Simulation summary

crystal; space group; method; result
Y-Pt-Ag compound YPtAg; Cmcm, orthorhombic; PBEsol; "volume of the conventional unit cell 237.4 Å³; number of formula units Z 4"
Ra-Sn compound Ra₂Sn; Fm-3m, cubic; r²SCAN; volume of the conventional unit cell (12 atoms) 648.5 Å³
Mg2HgZnS4; I-42m; r²SCAN; volume of the conventional unit cell (16 atoms) 360.3 Å³
strontium calcium lanthanum telluride (Sr₂CaLaTe₄); P2/m, monoclinic; r2SCAN+SOC; "volume of the conventional unit cell 282.1 Å³; number of formula units Z 1"
Sc₄AsP₂Se; P4/mmm, tetragonal; HSE06; volume of the conventional unit cell (8 atoms) 155.1 Å³
GdN; Fm-3m; PET-OMat-S (machine-learned potential); "volume of the conventional unit cell 124.2 Å³; number of atoms in the cell 8; volume per atom 15.53 Å³"
cadmium beryllium sulfide (CdBe₆S₇); R3m, rhombohedral; PBEsol; volume of the conventional unit cell (hexagonal axes, Z = 3) 647.7 Å³
V-Ru-Co compound VRuCo₂; P4/mmm, tetragonal; SevenNet-l3i5 (machine-learned potential); "volume of the conventional unit cell 47.81 Å³; number of formula units Z 1"
sodium hydride (NaH); Fm-3m, cubic; PET-OMAD-S (machine-learned potential); "volume of the conventional unit cell 110.3 Å³; number of formula units Z 4; volume per atom 13.79 Å³"
SnO2; P3221; PBE; volume of the conventional unit cell (9 atoms) 165.0 Å³
YbSbO4; P2/c; r²SCAN; "volume of the conventional unit cell 149.8 Å³; number of atoms in the cell 12"
strontium molybdenum oxide (SrMo₂O₇); P1, triclinic; r²SCAN; volume of the conventional unit cell (Z = 8) 1150 Å³
barium platinum oxide (Ba₄Pt₃O₉); P1, triclinic; r2SCAN0; "volume of the conventional unit cell 750.2 Å³; number of formula units Z 3"
scandium indium silicide (Sc₂InSi₂); P4/mbm, tetragonal; r²SCAN; volume of the conventional unit cell (10 atoms) 186.8 Å³
tantalum niobium carbide (TaNb₅C₆); P-6, hexagonal; PET-OMAD-S (machine-learned potential); "volume of the conventional unit cell 143.6 Å³; number of formula units Z 1"
osmium phosphide (OsP₄); C222₁, orthorhombic; SevenNet-0 (machine-learned potential); "volume of the conventional unit cell 315.4 Å³; number of formula units Z 4"
copper hafnium phosphide (CuHfP₂); P4/nmm, tetragonal; PBEsol; "volume of the conventional unit cell (Z = 2) 115.2 Å³; volume per atom 14.40 Å³"
Ba-Ag compound BaAg; Pnma, orthorhombic; r²SCAN; "volume of the conventional unit cell (Z = 4) 289.1 Å³; volume per atom 36.14 Å³"
ZrTiO4; R-3m; r²SCAN; "volume of the conventional unit cell (hexagonal axes) 182.3 Å³; number of atoms in the cell 18"
stannite HgCu₂GeTe₄; I-42m, tetragonal; r2SCAN+rVV10; "volume of the conventional unit cell 450.7 Å³; number of formula units Z 2"
LaBi2ScO6; P21; r2SCAN+rVV10; volume of the conventional unit cell (Z = 2) 295.8 Å³
Ga2AlVO6; C2/c; r2SCAN+U; "volume of the conventional unit cell 411.2 Å³; number of atoms in the cell 40"
strontium nickel oxide (Sr₃Ni₄O₁₂); P-6m2, hexagonal; r2SCAN+U; "volume of the conventional unit cell 238.3 Å³; number of atoms in the cell 19"
Pb3HgS4; P-43m; optB88-vdW; "volume of the conventional unit cell 269.1 Å³; number of atoms in the cell 8; volume per atom 33.64 Å³"
ZnInAsSe; R3m; HSE06; "volume of the conventional unit cell (hexagonal axes, 12 atoms) 312.1 Å³; volume per atom 26.00 Å³"
Sc-Cu-Zn compound Sc₅Cu₄Zn; P4/mmm, tetragonal; r²SCAN; volume of the conventional unit cell (Z = 1) 172.6 Å³
Y-Hf-In compound Y₂HfIn₃; P4/mmm, tetragonal; r²SCAN; "volume of the conventional unit cell 146.1 Å³; number of atoms in the cell 6"
titanium tantalum silicide (TiTa₂Si₆); P6₂22, hexagonal; r2SCAN+rVV10; "volume of the conventional unit cell (Z = 3) 383.1 Å³; volume per atom 14.19 Å³"
VTi₃C₂Ge₂; P3m1, trigonal; MACE-MPA-0 (machine-learned potential); "volume of the conventional unit cell 104.0 Å³; number of formula units Z 1"
cerium yttrium hydride (Ce₂YH₆); I4/mmm, tetragonal; r²SCAN; volume of the conventional unit cell (Z = 2) 239.9 Å³
Li-Mg-Pt-Zn compound Li₂MgPt₄Zn; P-6m2, hexagonal; r²SCAN; volume of the conventional unit cell (8 atoms) 116.2 Å³
Al₄PAs₂Sb; P3m1, trigonal; LDA; "volume of the conventional unit cell 185.1 Å³; number of formula units Z 1"